r2SCAN predicts that Ni4MnP (space group Pmn21) has a volume of the unit cell of 135.6 Å³, a number of atoms in the cell of 12 and a volume per atom of 11.30 Å³.
MACE-MPA-0+D3(BJ) (machine-learned potential) predicts that SnPbI6 (space group R3) has a volume of the unit cell (hexagonal axes, 24 atoms) of 997.0 Å³ and a volume per atom of 41.54 Å³.